Calculated properties

Task: estimate the HSE06 hybrid DFT result for Ca2CrO3(PO4) (Cm, monoclinic).
Answer: max abs(m) in Cr atomic spheres 0.77 μ_B